First-principles data

crystal & space group & system & method & result \\
\hline
Bi$_7$Sb & R3m & uniaxial ε_[0001] = +2%, ε$_⊥$ = 0 & DFT (r2SCAN) & E(ε) − E(0) 1.197 meV per atom; uniaxial stress σ (positive in tension) 0.530 GPa \\
ordered Sn$_{0.25}$Si$_{0.75}$ & P3m1 & -2% isotropic strain within the (0001) plane & DFT (r2SCAN) & E(ε) − E(0) 11.30 meV per atom; mean in-plane stress (negative in compression) -3.998 GPa \\